Computed values

Task: estimate the r2SCAN meta-GGA result for ordered Cd$_{0.75}$Zn$_{0.25}$S (space group I$\bar{4}$2m, no. 121) (carriers: electrons, level: amset, length: 16, thickness: 5, oxide: 1, gates: 2, supply: 0.7, off: -8).
Answer: subthreshold swing (SS) of the n-channel transistor 66 mV per decade, drain-induced barrier lowering (DIBL) of the n-channel transistor 35 mV/V, μ$_n$ along the channel 289 cm2/V·s and channel electron scattering rate Γ$_{POP}$ due to polar optical phonons 32.8 per ps